r²SCAN run on CeMnAsO (P4/nmm), at 600 K finished: ω at 50% κph accumulation (100 nm grains) = 73 cm-1, ω at 90% κph accumulation (100 nm grains) = 311 cm-1